Calculated properties

r2SCAN predicts that Sc7TiN8 (scandium titanium nitride) in Fm-3m, no. 225 has a cell volume of 707.8 Å³ and a number of formula units Z of 4.
PBEsol predicts that Co6CuAl intermetallic in P4/mmm, no. 123 has a cell volume of 86.67 Å³ and a number of formula units Z of 1.
PBEsol predicts that TiPtAl2 in Pmc21 has a unit cell volume (8 atoms) of 120.6 Å³.
SevenNet-0 (machine-learned potential) predicts that Ti5Ge3 in P63/mcm has a unit cell volume of 260.3 Å³ and a number of atoms in the cell of 16.
PBEsol predicts that Sr3Zn4Si2 (strontium zinc silicide) in C2/m, no. 12 has a unit-cell volume (18 atoms) of 417.9 Å³.
PET-OMat-S (machine-learned potential) gives Fe2CoPt2Ru3 in Pmm2 a unit cell volume (8 atoms) of 105.6 Å³.
rVV10 gives Al2Se5 (aluminum selenide) in C2/m, no. 12 a unit cell volume (Z = 2) of 360.7 Å³.
r²SCAN+rVV10 gives GeNbTe6 in C2/m, no. 12 a unit-cell volume (32 atoms) of 935.4 Å³.
TM gives CoNiAs (cobalt nickel arsenide) in P-62m, no. 189 a unit cell volume of 105.0 Å³ and a number of formula units Z of 3.
r2SCAN predicts that Sr3Cr2O8 (strontium chromium oxide) in R-3m, no. 166 has a unit cell volume (hexagonal axes, Z = 3) of 543.9 Å³.
PET-MAD-S 1.6 (machine-learned potential) gives Y3Si6N11 in P4bm, no. 100 a volume of the conventional unit cell of 474.0 Å³, a number of atoms in the cell of 40 and a volume per atom of 11.85 Å³.
HSE06 gives Hf2ZrTiSi2 (hafnium zirconium titanium silicide) in Fmm2, no. 42 a cell volume of 433.2 Å³ and a number of formula units Z of 4.
r2SCAN gives NaYHg4O4 in C2/c a volume of the conventional unit cell (Z = 4) of 714.0 Å³.
r2SCAN gives Al4CO4 in Cmc21 a cell volume V of 445.7 Å³, a number of atoms in the cell of 36 and a volume per atom of 12.38 Å³.
optB88-vdW predicts that ScTiIr2 intermetallic in Cmmm, no. 65 has a cell volume (Z = 2) of 127.2 Å³.
PBEsol gives L12 Fe3Ge a unit cell volume of 46.54 Å³ and a number of atoms in the cell of 4.
SevenNet-0 (machine-learned potential) predicts that high-temperature tetragonal NbPO5 has a cell volume V (14 atoms) of 177.5 Å³.
r2SCAN predicts that Ag2Ta2Se5S in Cm, no. 8 has a unit cell volume of 419.9 Å³, a number of formula units Z of 2 and a volume per atom of 20.99 Å³.
r2SCAN gives Nb3N2 (niobium nitride) in Immm, no. 71 a unit cell volume of 123.7 Å³ and a number of formula units Z of 2.
r2SCAN predicts that La2CoAg intermetallic in R3m, no. 160 has a cell volume V (hexagonal axes, 12 atoms) of 323.5 Å³.
LDA gives Cs2VO2(AsO4) in Pmc21, no. 26 a unit-cell volume of 353.8 Å³ and a number of atoms in the cell of 20.
r2SCAN predicts that Cs2NiF4 (cesium nickel fluoride) in I4/mmm, no. 139 has a unit cell volume of 258.3 Å³ and a number of atoms in the cell of 14.
PET-OMAD-S (machine-learned potential) gives Ta4C (tantalum carbide) in I41/amd, no. 141 a unit cell volume (Z = 4) of 306.7 Å³.
r²SCAN+rVV10 gives BaWC2 in Pnma a unit cell volume of 256.5 Å³ and a number of formula units Z of 4.